Computed values

When LaIrGa6 [P4/mmm] is calculated with r2SCAN, the electric field gradient Vzz at La is 7.25 ×10²¹ V/m², the EFG asymmetry (La) is 0.00, the magnitude of the La quadrupole coupling constant is 36.1 MHz and the highest pure quadrupole resonance frequency of lanthanum is 7.74 MHz.

We ran r²SCAN+rVV10 on BaBr₆CaRb₂ [#14] and found that its electric field gradient Vzz at Rb is -1.97 ×10²¹ V/m², its EFG asymmetry (Rb) is 0.52, its magnitude of the Rb quadrupole coupling constant is 6.34 MHz, its highest pure quadrupole resonance frequency of rubidium is 3.31 MHz, its electric field gradient Vzz at Ba is 1.39 ×10²¹ V/m² and its EFG asymmetry (Ba) is 0.61.

When Cl₆MnNaRb [#149] is calculated with r²SCAN+U+rVV10, the electric field gradient Vzz at Cl is 20.7 ×10²¹ V/m², the EFG asymmetry (Cl) is 0.10, the magnitude of the Cl quadrupole coupling constant is 40.9 MHz and the highest pure quadrupole resonance frequency of chlorine is 20.5 MHz.

When YAsSe [P4/nmm] is calculated with r2SCAN, the electric field gradient Vzz at Y is 2.54 ×10²¹ V/m², the EFG asymmetry (Y) is 0.00, the electric field gradient Vzz at As is -34.1 ×10²¹ V/m², the EFG asymmetry (As) is 0.00, the magnitude of the As quadrupole coupling constant is 256 MHz and the highest pure quadrupole resonance frequency of arsenic is 128 MHz.

We ran r2SCAN on Rh₂Se₄Zn [#227] and found that its electric field gradient Vzz at Zn is 0.00 ×10²¹ V/m², its electric field gradient Vzz at Rh is -4.53 ×10²¹ V/m², its EFG asymmetry (Rh) is 0.00, its electric field gradient Vzz at Se is 4.30 ×10²¹ V/m² and its EFG asymmetry (Se) is 0.00.

We ran r2SCAN on HfMg₆Y [#65] and found that its electric field gradient Vzz at Y is -6.87 ×10²¹ V/m², its EFG asymmetry (Y) is 0.33, its electric field gradient Vzz at Hf is -20.5 ×10²¹ V/m², its EFG asymmetry (Hf) is 0.22, its magnitude of the Hf quadrupole coupling constant is 1670 MHz and its highest pure quadrupole resonance frequency of hafnium is 356 MHz.

When YMgZn [P-62m] is calculated with r2SCAN, the electric field gradient Vzz at Y is 4.56 ×10²¹ V/m², the EFG asymmetry (Y) is 0.55, the electric field gradient Vzz at Mg is 0.44 ×10²¹ V/m², the EFG asymmetry (Mg) is 0.71, the magnitude of the Mg quadrupole coupling constant is 2.13 MHz and the highest pure quadrupole resonance frequency of magnesium is 0.590 MHz.

We ran r2SCAN on Ge₂Ru₃Sc₃Si [#189] and found that its electric field gradient Vzz at Si is -0.39 ×10²¹ V/m² and its EFG asymmetry (Si) is 0.00.